- K2B12H12 [Fm-3], electrons: HSE06+SOC highest power factor over relaxation time (300 K) 3.1 ×10¹⁰ W/(m K² s), highest power factor over relaxation time (600 K) 8.5 ×10¹⁰ W/(m K² s), highest power factor over relaxation time (900 K) 15 ×10¹⁰ W/(m K² s)
- IrP2 [P21/c], holes: r²SCAN+SOC (remark: The undoped crystal's own electrons and holes change the coefficient by 10 μV/K or more up to 10¹⁹ per cm³ at 900 K, and the second set's often at heavier doping and lower temperature too. Those values hang on the gap, and on giving electrons and holes the same relaxation time. r2SCAN usually makes a gap too narrow. HSE06 gives these bands a gap of 1.17 eV) highest power factor over relaxation time (with a coefficient of at least 100 microvolt per K, 300 K) 18 ×10¹⁰ W/(m K² s)
- α-NaFeO2-type KBiSe₂, conduction-band electrons: HSE06+SOC highest power factor over relaxation time (300 K) 3.3 ×10¹⁰ W/(m K² s), highest power factor over relaxation time (600 K) 9.4 ×10¹⁰ W/(m K² s), highest power factor over relaxation time (900 K) 15 ×10¹⁰ W/(m K² s)
- monoclinic Sc₄OsCl₄ [C2/c], hole-type charge carriers: HSE06+SOC highest power factor over relaxation time (300 K) 8.9 ×10¹⁰ W/(m K² s), highest power factor over relaxation time (600 K) 14 ×10¹⁰ W/(m K² s), highest power factor over relaxation time (900 K) 19 ×10¹⁰ W/(m K² s)
- Rb2TeSe4 [C2/m], electrons: r²SCAN+SOC (remark: The undoped crystal's own electrons and holes change the coefficient by 10 μV/K or more up to 10¹⁸ per cm³ at 900 K, and the second set's often at heavier doping and lower temperature too. Those values hang on the gap, and on giving electrons and holes the same relaxation time. r2SCAN usually makes a gap too narrow. HSE06 gives these bands a gap of 1.62 eV) highest power factor over relaxation time (with a coefficient of at least 100 microvolt per K, 300 K) 12 ×10¹⁰ W/(m K² s)
- cubic CrGa₄ [Im3̄m], hole-type charge carriers: HSE06+SOC highest power factor over relaxation time (300 K) 8.1 ×10¹⁰ W/(m K² s), highest power factor over relaxation time (600 K) 29 ×10¹⁰ W/(m K² s), highest power factor over relaxation time (900 K) 54 ×10¹⁰ W/(m K² s)
- CuAu-ordered Ga₂SbAs, hole-type charge carriers: HSE06+SOC highest power factor over relaxation time (with a coefficient of at least 100 microvolt per K, 300 K) 4.2 ×10¹⁰ W/(m K² s), highest power factor over relaxation time (with a coefficient of at least 100 microvolt per K, 600 K) 16 ×10¹⁰ W/(m K² s), highest power factor over relaxation time (with a coefficient of at least 100 microvolt per K, 900 K) 35 ×10¹⁰ W/(m K² s)
- cubic TbAs (terbium monoarsenide) [Fm3̄m], conduction-band electrons: r²SCAN+SOC (remark: The undoped crystal's own electrons and holes change the coefficient by 10 μV/K or more up to 10²⁰ per cm³ at 300 K, up to 10²¹ at 600 K and up to 10²¹ at 900 K, and the second set's often at heavier doping and lower temperature too. Those values hang on the overlap, and on giving electrons and holes the same relaxation time. r2SCAN can close a real gap. In the DFT code and without spin-orbit coupling, HSE06 gives these bands no gap) highest power factor over relaxation time (300 K) 1.9 ×10¹⁰ W/(m K² s), highest power factor over relaxation time (600 K) 7.4 ×10¹⁰ W/(m K² s), highest power factor over relaxation time (900 K) 16 ×10¹⁰ W/(m K² s)
- trigonal Sr₃MgTa₂O₉ (strontium magnesium tantalate) [P3̄m1], hole-type charge carriers: HSE06+SOC highest power factor over relaxation time (300 K) 32 ×10¹⁰ W/(m K² s), highest power factor over relaxation time (600 K) 61 ×10¹⁰ W/(m K² s), highest power factor over relaxation time (900 K) 75 ×10¹⁰ W/(m K² s)
- tetragonal YBiO₄ [I4₁/a], hole-type charge carriers: r²SCAN+SOC (remark: The undoped crystal's own electrons and holes change the coefficient by 10 μV/K or more up to 10¹⁸ per cm³ at 900 K, and the second set's often at heavier doping and lower temperature too. Those values hang on the gap, and on giving electrons and holes the same relaxation time. r2SCAN usually makes a gap too narrow. HSE06 gives these bands a gap of 2.52 eV) highest power factor over relaxation time (300 K) 32 ×10¹⁰ W/(m K² s), highest power factor over relaxation time (600 K) 37 ×10¹⁰ W/(m K² s), highest power factor over relaxation time (900 K) 36 ×10¹⁰ W/(m K² s)
- orthorhombic C₄H₇ClN₂Na₂O₄S [Imma], hole-type charge carriers: r²SCAN+SOC highest power factor over relaxation time (300 K) 6.6 ×10¹⁰ W/(m K² s), highest power factor over relaxation time (600 K) 9.5 ×10¹⁰ W/(m K² s), highest power factor over relaxation time (900 K) 11 ×10¹⁰ W/(m K² s)
- rhombohedral CaHfO₃ (calcium hafnium oxide) [R3̄c], conduction-band electrons: r²SCAN+SOC highest power factor over relaxation time (300 K) 6.4 ×10¹⁰ W/(m K² s), highest power factor over relaxation time (600 K) 25 ×10¹⁰ W/(m K² s), highest power factor over relaxation time (900 K) 50 ×10¹⁰ W/(m K² s)
- LaY7O12 [C2/c], electrons: r²SCAN+SOC highest power factor over relaxation time (300 K) 3.0 ×10¹⁰ W/(m K² s), highest power factor over relaxation time (600 K) 7.1 ×10¹⁰ W/(m K² s), highest power factor over relaxation time (900 K) 10 ×10¹⁰ W/(m K² s)
- orthorhombic PdGeS [Pca2₁], hole-type charge carriers: HSE06+SOC highest power factor over relaxation time (300 K) 16 ×10¹⁰ W/(m K² s), highest power factor over relaxation time (600 K) 43 ×10¹⁰ W/(m K² s), highest power factor over relaxation time (900 K) 69 ×10¹⁰ W/(m K² s)
- tetragonal RbCuC₂ [P4₂/mmc], hole-type charge carriers: r²SCAN+SOC highest power factor over relaxation time (300 K) 54 ×10¹⁰ W/(m K² s), highest power factor over relaxation time (600 K) 92 ×10¹⁰ W/(m K² s), highest power factor over relaxation time (900 K) 110 ×10¹⁰ W/(m K² s)
- tetragonal Ag₂AuAsS₄ [I4̄], conduction-band electrons: r²SCAN+SOC (remark: The undoped crystal's own electrons and holes change the coefficient by 10 μV/K or more up to 10¹⁸ per cm³ at 600 K and up to 10¹⁹ at 900 K, and the second set's often at heavier doping and lower temperature too. Those values hang on the gap, and on giving electrons and holes the same relaxation time. r2SCAN usually makes a gap too narrow. HSE06 gives these bands a gap of 0.83 eV) highest power factor over relaxation time (with a coefficient of at least 100 microvolt per K, 600 K) 2.8 ×10¹⁰ W/(m K² s), highest power factor over relaxation time (with a coefficient of at least 100 microvolt per K, 900 K) 6.4 ×10¹⁰ W/(m K² s)
- rhombohedral BaMg(SO₄)₂ [R3̄], conduction-band electrons: HSE06+SOC highest power factor over relaxation time (with a coefficient of at least 100 microvolt per K, 300 K) 2.9 ×10¹⁰ W/(m K² s), highest power factor over relaxation time (with a coefficient of at least 100 microvolt per K, 600 K) 8.5 ×10¹⁰ W/(m K² s), highest power factor over relaxation time (with a coefficient of at least 100 microvolt per K, 900 K) 22 ×10¹⁰ W/(m K² s)
- NH4CsF2 [Pnma], holes: HSE06+SOC (remark: The holes are so heavy that they may hop rather than move in bands, which the calculation assumes) highest power factor over relaxation time (300 K) 6.3 ×10¹⁰ W/(m K² s)
- orthorhombic Sr₂CaMoO₆ [Pmmn], conduction-band electrons: r²SCAN+SOC highest power factor over relaxation time (with a coefficient of at least 100 microvolt per K, 300 K) 15 ×10¹⁰ W/(m K² s)
- rhombohedral Sb₂TeSe₂ [R3̄m], conduction-band electrons: r²SCAN+SOC (remark: The undoped crystal's own electrons and holes change the coefficient by 10 μV/K or more up to 10¹⁸ per cm³ at 600 K and up to 10¹⁹ at 900 K, and the second set's often at heavier doping and lower temperature too. Those values hang on the gap, and on giving electrons and holes the same relaxation time. r2SCAN usually makes a gap too narrow. HSE06 gives these bands a gap of 0.50 eV) highest power factor over relaxation time (300 K) 20 ×10¹⁰ W/(m K² s), highest power factor over relaxation time (600 K) 47 ×10¹⁰ W/(m K² s), highest power factor over relaxation time (900 K) 77 ×10¹⁰ W/(m K² s)
- monoclinic CaSi₇N₁₀ [Pc], conduction-band electrons: HSE06+SOC highest power factor over relaxation time (300 K) 3.0 ×10¹⁰ W/(m K² s), highest power factor over relaxation time (600 K) 7.8 ×10¹⁰ W/(m K² s), highest power factor over relaxation time (900 K) 12 ×10¹⁰ W/(m K² s)
- orthorhombic SrLaAuO₃ [Cmcm], hole-type charge carriers: r²SCAN+SOC highest power factor over relaxation time (300 K) 11 ×10¹⁰ W/(m K² s), highest power factor over relaxation time (600 K) 17 ×10¹⁰ W/(m K² s), highest power factor over relaxation time (900 K) 18 ×10¹⁰ W/(m K² s)
- orthorhombic Cd₂GeAs₄ [Pnma], conduction-band electrons: HSE06+SOC highest power factor over relaxation time (300 K) 11 ×10¹⁰ W/(m K² s), highest power factor over relaxation time (600 K) 26 ×10¹⁰ W/(m K² s), highest power factor over relaxation time (900 K) 38 ×10¹⁰ W/(m K² s)
- orthorhombic Cu₃NbSe₂S₂ [Cmm2], conduction-band electrons: r²SCAN+SOC highest power factor over relaxation time (300 K) 14 ×10¹⁰ W/(m K² s), highest power factor over relaxation time (600 K) 32 ×10¹⁰ W/(m K² s), highest power factor over relaxation time (900 K) 41 ×10¹⁰ W/(m K² s)
- trigonal Mg₃Sb₂ (trimagnesium diantimonide) [P3̄m1], hole-type charge carriers: HSE06+SOC highest power factor over relaxation time (with a coefficient of at least 100 microvolt per K, 600 K) 8.8 ×10¹⁰ W/(m K² s), highest power factor over relaxation time (with a coefficient of at least 100 microvolt per K, 900 K) 17 ×10¹⁰ W/(m K² s)
- BaSrMgWO6 [F-43m], holes: HSE06+SOC highest power factor over relaxation time (300 K) 34 ×10¹⁰ W/(m K² s), highest power factor over relaxation time (600 K) 64 ×10¹⁰ W/(m K² s), highest power factor over relaxation time (900 K) 77 ×10¹⁰ W/(m K² s)
- orthorhombic Cu₂ZnSnSe₂S₂ [Fmm2], conduction-band electrons: r²SCAN+SOC (remark: The undoped crystal's own electrons and holes change the coefficient by 10 μV/K or more up to 10¹⁹ per cm³ at 600 K and up to 10¹⁹ at 900 K, and the second set's often at heavier doping and lower temperature too. Those values hang on the gap, and on giving electrons and holes the same relaxation time. r2SCAN usually makes a gap too narrow. HSE06 gives these bands a gap of 0.82 eV) highest power factor over relaxation time (300 K) 3.9 ×10¹⁰ W/(m K² s), highest power factor over relaxation time (600 K) 13 ×10¹⁰ W/(m K² s), highest power factor over relaxation time (900 K) 24 ×10¹⁰ W/(m K² s)
- monoclinic germanium monoarsenide, hole-type charge carriers: HSE06+SOC highest power factor over relaxation time (300 K) 8.9 ×10¹⁰ W/(m K² s), highest power factor over relaxation time (600 K) 18 ×10¹⁰ W/(m K² s), highest power factor over relaxation time (900 K) 25 ×10¹⁰ W/(m K² s)
- triclinic C₁₄H₁₂CdN₈S₂ [P1̄], conduction-band electrons: HSE06+SOC (remark: The electrons are so heavy that they may hop rather than move in bands, which the calculation assumes) highest power factor over relaxation time (300 K) 5.7 ×10¹⁰ W/(m K² s), highest power factor over relaxation time (600 K) 6.6 ×10¹⁰ W/(m K² s), highest power factor over relaxation time (900 K) 5.7 ×10¹⁰ W/(m K² s)
- Ba2CaIn2As4 [C2/m], electrons: HSE06+SOC highest power factor over relaxation time (with a coefficient of at least 100 microvolt per K, 300 K) 4.4 ×10¹⁰ W/(m K² s)
- trigonal ZnVAsO₆ [P3̄1c], hole-type charge carriers: HSE06+SOC highest power factor over relaxation time (300 K) 28 ×10¹⁰ W/(m K² s), highest power factor over relaxation time (600 K) 39 ×10¹⁰ W/(m K² s), highest power factor over relaxation time (900 K) 43 ×10¹⁰ W/(m K² s)
- tetragonal MgCdSn₂As₄ [I4̄], hole-type charge carriers: HSE06+SOC highest power factor over relaxation time (with a coefficient of at least 100 microvolt per K, 300 K) 6.6 ×10¹⁰ W/(m K² s), highest power factor over relaxation time (with a coefficient of at least 100 microvolt per K, 600 K) 26 ×10¹⁰ W/(m K² s)